First-principles data

According to DFT-r2SCAN, Hf2TiAg (P4/mmm) has a Vzz at the Hf nucleus of 3.08 ×10²¹ V/m², an EFG asymmetry parameter η at the Hf site of 0.00, an unsigned quadrupole coupling constant (QCC) of Hf of 251 MHz, a position of the highest-frequency peak in the hafnium NQR spectrum of 53.8 MHz, a Vzz at the Ti nucleus of 0.32 ×10²¹ V/m² and an EFG asymmetry parameter η at the Ti site of 0.00. According to DFT (LDA), As8Te3 (R-3m) (at 2 GPa) has a computed band gap Eg of 0.0 eV. At the r²SCANh level, Al₂AsSb (P-4m2) (ε_biax = +1.2% in the (001) plane) shows a computed Eg (direct) of 1.500 eV, a strain-induced change in total energy of 2.290 meV atom⁻¹ and an average of the two in-plane principal stresses (tension taken as positive) of 1.218 GPa. At the DFT-r2SCAN level, Ca₅Ti₂N₆ (C2/c) shows a n(Ti 3d) per atom summed over filled states of 2.4, a barycentre of the filled part of the Ti 3d band referenced to the valence band edge Ev of -1.92 eV, a n(N 2p) per atom summed over filled states of 4.5 and a barycentre of the filled part of the N 2p band referenced to the valence band edge Ev of -1.43 eV. At the r²SCAN+rVV10 level, Hf₂TiSe₆ (C2/m) (remark: doubtful: the gap is so narrow that the bands may be inverted) shows an effective mass of electrons of 0.60 m₀. At the DFT-r2SCAN level, CaPd₂P₄ (I4/mmm) (remark: without LO-TO splitting) shows a top zone-centre optical mode of 547 cm⁻¹. At the PBEsol+DMFT level, a CrCo₂(010) slab (Cmcm) (12.8 Å slab) shows a long-time d-shell moment in the paramagnet (maximum over sites) of 0.551 Bohr magnetons, a largest instantaneous d-shell magnetic moment of 2.188 Bohr magnetons and a quasiparticle mass enhancement of 1.667. According to DFT-HSE06, Fr₂TlRhF₆ (Fm-3m) has a computed min. direct gap of 4.34 eV, a computed energy gap including spin-orbit interaction of 4.05 eV and a computed spin-orbit-corrected direct band-gap energy of 4.08 eV. According to r²SCAN+U, magnesioferrite (magnesium ferrite) has a stiffness matrix element C11 of 238 GPa, a stiffness matrix element C12 of 142 GPa and a stiffness matrix element C44 of 98.9 GPa. According to r²SCAN+rVV10, bismuth (Im-3m) has an ωp,mid/ωp,max (principal values) of 1, a solar-weighted absorptance of a planar surface of 16 %, a daylight transmittance at a film thickness of 200 nm of 0.00 %, a plasmonic quality factor −ε1/ε2 at 555 nm of 1.35, a R(555 nm) of 79 % and an absolute reflectance anisotropy between polarizations at 555 nm of 0 points. According to DFT-r2SCAN, Fr₂Au₂Tl (C2/c) has an intraband plasma frequency of 1.69 eV, a root-mean-square Fermi velocity of 3.62 ×10⁵ m/s, a ρ0λ product of 66.3 ×10⁻¹⁶ Ω m², a plasma frequency along the direction where it is lowest of 1.52 eV, a largest principal plasma frequency of 1.94 eV and a product of resistivity and electron mean free path along the most favourable axis of 50.6 ×10⁻¹⁶ Ω m². At the DFT-r2SCAN level, Ac2O2Se (P-3m1) shows a volume of 23 Å3/atom. According to r²SCAN+U, Na₄Ni₅O₁₀ (P-1) has an electron m* at 18° relative to the a–b plane normal of 3.5 m₀, an effective mass of conduction electrons along a direction inclined 8° to the reciprocal lattice vector a* of 13 m₀ and an effective mass of electrons at an angle of 16° to the crystallographic b axis of 32 m₀. At the DFT-r2SCAN level, tribarium tungstate (P2₁/c) shows a stiffness matrix element C44 of 33.8 GPa, a stiffness matrix element C55 of 29.6 GPa, a stiffness matrix element C66 of 47.9 GPa, a stiffness matrix element C15 of -6.7 GPa, a stiffness matrix element C25 of 13.2 GPa and a stiffness matrix element C35 of -10.6 GPa. According to DFT-r2SCAN, Zr₄TaNbN₆ (P-6m2) has a compression modulus of 284 GPa. At the r²SCAN+rVV10 and r²SCAN level, stannous sulfate (P-1) shows a strongest infrared line wavenumber of 1139 cm⁻¹, an intensity of the strongest IR band of 1532 km/mol, an IR intensity summed over all modes of 5582 km/mol and a highest polar longitudinal optical phonon frequency of 1252 cm⁻¹. According to DFT-r2SCAN, InGa₅AlSb₇ (R3m) has an enthalpy of formation of -0.2 eV atom⁻¹. According to r²SCAN+U+rVV10, K₂MoBr₄F₂ (Fmmm) has a ΔE_hull of 27 meV atom⁻¹ and a ρ_calc of 3.72 g/cc. According to DFT-r2SCAN, Mg2TiPd8 (C2/m) has a shortest Mg–Pd distance of 2.66 angstrom, a shortest Ti–Pd distance of 2.69 angstrom and a nearest-neighbour Pd–Pd distance of 2.72 angstrom. According to r²SCAN+rVV10 with HSE06 band edges, interstitial Se (Seᵢ) in Zn₃TeSe₂ (Cc) has a full width at half maximum of the emission band at 300 K for electron capture at charge +1 of 0.25 eV. According to DFT-r2SCAN, Sc₃Au₂In₃ (P-62m) has a mean net atomic charge of Sc from Bader analysis of 1.57 e, a mean net atomic charge of Au from Bader analysis of -1.70 e and a mean net atomic charge of In from Bader analysis of -0.44 e. According to r²SCAN+rVV10, teschemacherite (NH₄HCO₃) has a shortest H–O distance of 1.02 angstrom, a shortest H–N distance of 1.03 angstrom and a shortest C–O distance of 1.26 angstrom. According to DFT-r2SCAN, HfW₃Fe₈ (P3m1) has a net magnetization of 1.6 μB/atom. According to DFT-r2SCAN, NaAgSiF₆ (Immm) has a ρ_calc of 3.17 g/cc, an energy above the lowest-energy combination of other phases of 119 meV atom⁻¹ and a crystal binding energy relative to isolated atoms of 4.33 eV atom⁻¹. At the r²SCAN+U level, Co₂Mn₃Ti(PO₄)₆ (P1) shows a μ0M of 0.082 T. At the HSE06+SOC level, electrons in triclinic ruthenium tetraphosphide shows a maximum PF/τ at 300 K with a Seebeck coefficient of at least 100 μV/K in magnitude of 17 ×10¹⁰ W/(m K² s). At the DFT-r2SCAN level, orthorhombic calcium metatantalate (at a temperature of 600 K) shows a 50% thermal conductivity accumulation frequency of 80 cm⁻¹ and a 90% thermal conductivity accumulation frequency of 229 cm⁻¹. According to r²SCAN+rVV10, CsTlSnBr₆ (P312) has a valence-band separation Ev1 − Ev2 of 0.37 eV. At the r²SCAN+rVV10 level, BeIBr (Ima2) shows an effective mass of electrons of 0.71 m₀. According to DFT-r2SCAN, ω-titanium (at a temperature of 600 K) has a cubic anharmonicity of the forces at classical thermal amplitudes as a percentage of the harmonic term of 18, a percent of heat-carrying phonon scattering due to four-phonon processes of 24 and a tunnelling contribution as a percentage of thermal conductivity of 2. At the DFT-HSE06 level, Mg₂AsI₆F (P-1) shows a volume of 38 Å3/atom. According to DFT-r2SCAN, a MoPd₂(0001) slab (R-3m) (13.4 Å slab) has an average distance from each atom to its closest neighbor of 2.723 angstrom, a film thickness measured between the outermost atomic centers of 11.19 angstrom and a smallest interatomic separation of 2.714 angstrom.